First-principles data

* RbNaCuSb (P21/m): DFT-r2SCAN unit-cell volume 234.0 Å³, number of formula units Z 2
* bowieite (Rh2S3): optB88-vdW unit-cell volume 321.8 Å³, number of formula units Z 4
* Pd5Ag4 (I4/mmm): SG4 unit-cell volume (Z = 2) 276.7 Å³, volume per atom 15.37 Å³
* BaLu2O4 (Cmcm): DFT-r2SCAN unit-cell volume 420.0 Å³, number of atoms in the cell 28
* Cd2Zn3Se5 (R3m): Stillinger-Weber (force field) unit-cell volume (hexagonal axes) 738.2 Å³, number of formula units Z 3
* tetragonal Rh2CoSb: WC unit-cell volume (Z = 2) 115.0 Å³
* ordered Si0.5Ge0.25Sn0.25 (Pmm2): GFN1-xTB (tight binding) unit-cell volume (4 atoms) 98.65 Å³
* Ti2CuAl (Cmmm): MACE-MPA-0 (machine-learned potential) unit-cell volume (8 atoms) 122.4 Å³, volume per atom 15.30 Å³
* Sr4HfZr3O12 (P-1): DFT-r2SCAN unit-cell volume (20 atoms) 276.6 Å³
* PbSnTe2 (P4/mmm): r²SCAN+rVV10 unit-cell volume (4 atoms) 132.0 Å³
* Al3PO7 (R3m): SevenNet-0 (machine-learned potential) unit-cell volume (hexagonal axes) 344.1 Å³, number of formula units Z 3
* ordered PbS0.5Se0.5 (R-3m): DFT-PBE unit-cell volume (hexagonal axes, 12 atoms) 341.1 Å³
* Mg3Pt2Sn2 (R-3m): DFT-HSE06 unit-cell volume (hexagonal axes) 401.5 Å³, number of formula units Z 3
* GaAl3As3Bi (R3m): PET-OMat-S (machine-learned potential) unit-cell volume (hexagonal axes, Z = 3) 621.1 Å³
* WS2 (P6_3/mmc): PBE+D3(BJ) unit-cell volume (6 atoms) 104.5 Å³
* ScSn2VO6 (P4/mmm): PET-OMat-S (machine-learned potential) unit-cell volume 127.7 Å³, number of formula units Z 1, volume per atom 12.77 Å³
* KBiCuCl6 (C2): r²SCAN+rVV10 unit-cell volume (Z = 2) 516.6 Å³, volume per atom 28.70 Å³
* YAl3N4 (Cmmm): revTPSS unit-cell volume (16 atoms) 160.7 Å³, volume per atom 10.04 Å³
* CdSnO3 (Pnma): DFT-PBE unit-cell volume (Z = 4) 250.6 Å³
* Tm2TeS2 (Immm): DFT-r2SCAN unit-cell volume 240.3 Å³, number of formula units Z 2
* ZrSnO4 (Pmmm): DFT-PBEsol unit-cell volume (12 atoms) 150.1 Å³
* TlBO2 (R-3): DFT-r2SCAN unit-cell volume (hexagonal axes, Z = 18) 1225 Å³
* UNCl (P4/nmm): DFT-PBE unit-cell volume (6 atoms) 124.3 Å³
* BaSr2V2O8 (R-3m): r²SCAN+U unit-cell volume (hexagonal axes) 567.1 Å³, number of atoms in the cell 39